- Ce-Au-Pb compound CeAuPb (P63/mmc): r²SCAN nearest-neighbour bond length d(Au–Pb) 2.80 angstrom, nearest-neighbour bond length d(Ce–Pb) 3.42 angstrom
- In2Al2PSb3 (R3m), biaxially strained by -2% in the (0001) plane: r²SCAN V/N 28.9 Å³/atom
- AlY2LuO6 (aluminum yttrium lutetium oxide) (P3m1): MACE-MPA-0 (machine-learned potential) lowest ω_opt(Γ) (< 0 if imaginary) -81.89 cm⁻¹
- LaMn2GeN (Cmcm): r2SCAN+DMFT at 600 K with a fixed double counting share of the density of states projected onto magnetic ions at the poorer gap edge in dynamical mean-field theory (0 if there is no gap or a wide band sets it) 0.00 %
- PtN2Se2 (C2/m): r2SCAN+rVV10 shifted to the HSE06 gap n(589 nm, E ⊥ ab) 2.86, index of refraction for b-polarized light (589 nm) 4.44, refractive index na at 589 nm 4.44
- coesite (SiO2) (C2/c): r²SCAN ΔHf -3.01 eV/atom [measured: formation enthalpy -905.59 kJ/mol (coesite, 298 K)]
- InAl2N3 (indium aluminum nitride) (P3m1), at a pressure of 4.5 GPa: LDA theoretical direct band gap 1.372 eV
- LiAg2TaSe4 (P-42m): GGA-PBEsol V/N 28.7 Å³/atom
- NaCuUS4 (sodium copper uranium sulfide) (P21/m): HSE theoretical energy gap 0.00 eV
- SrZnO2 (strontium zinc oxide) (R-3m), calculated at 600 K: r²SCAN frequency at which the normalised accumulated lattice thermal conductivity for 100 nm crystallites reaches 50% 65 cm⁻¹, frequency at which the normalised accumulated lattice thermal conductivity for 100 nm crystallites reaches 90% 155 cm⁻¹
- ScAsO3 (R3m): r²SCAN (remark: signs depend on the cell's orientation) Pockels tensor component r33 (electronic part) -2.12 pm/V, Pockels tensor component r22 (electronic part) -1.61 pm/V, Pockels tensor component r13 (electronic part) 0.32 pm/V, Pockels tensor component r51 (electronic part) 0.37 pm/V
- KCdZn2(BO3)2F (P-31c): r²SCAN energy above the convex hull 0.0 meV per atom, cohesive energy per atom 4.90 eV/atom, density 4.21 g/cm3
- Co6ZnGaSn4 (P6/mmm), on the lattice of Co6ZnGaGe4: GGA-PBEsol ⟨dNN⟩ 2.390 angstrom, ⟨d⟩ from the Sn site to its 6 NNs 2.372 angstrom
- NaSr2YF8 (sodium strontium yttrium fluoride) (I-4m2): r²SCAN nearest-neighbour bond length d(Y–F) 2.30 angstrom, nearest-neighbour bond length d(Na–F) 2.47 angstrom, nearest-neighbour bond length d(Sr–F) 2.48 angstrom
- calcium-ferrite-type CaCo2O4, O monovacancy, 4c (0.08, 0.25, 0.57): r2SCAN with HSE06 band edges zero-phonon line energy E_ZPL for capture of an electron by the defect with charge +1 1.78 eV, relaxation energy for electron capture in charge state +1 0.25 eV, average phonon energy for electron capture in charge state +1 48 meV, lower limit on the Huang–Rhys factor for electron capture by a center of charge +1 5.3, classical nonradiative multiphonon (NMP) barrier for electron capture in charge state +1 2.30 eV, emission maximum assuming radiative electron capture by a center of charge +1 1.53 eV
- La2Ir2Si2B (C2/m): r²SCAN n(La 5d) per atom summed over filled states 2.2, band center ε_5d − EF of occupied La states -2.71 eV, n(La 4f) per atom summed over filled states 0.2, band center ε_4f − EF of occupied La states -2.08 eV, n(Ir 5d) per atom summed over filled states 7.9, band center ε_5d − EF of occupied Ir states -3.86 eV